First-principles data

Within r2SCAN, B4 Cr1 Mg1 in P6/mmm, #191 is found to have an elastic constant (C11) of 522 GPa, an elastic constant (C12) of 59.5 GPa, an elastic constant (C13) of 22.2 GPa, an elastic constant (C33) of 354 GPa and an elastic constant (C44) of 99.5 GPa.